Compound  Space group  Functional  Result
double perovskite La$_{2}$LiNbO$_{6}$  -  DFT-HSE06  volume of the conventional unit cell 257.6 Å³; number of formula units Z 2
Zr2InC  R3m  DFT-r2SCAN  volume of the conventional unit cell (hexagonal axes) 220.9 Å³; number of atoms in the cell 12; volume per atom 18.41 Å³
Cr4Ir3Rh  I4/mmm  MS-PBEl  volume of the conventional unit cell 202.5 Å³; number of formula units Z 2; volume per atom 12.65 Å³
Al$_{3}$CaInO$_{16}$Si$_{5}$  P$\bar{1}$  r²SCAN+rVV10  volume of the conventional unit cell 714.0 Å³; number of atoms in the cell 52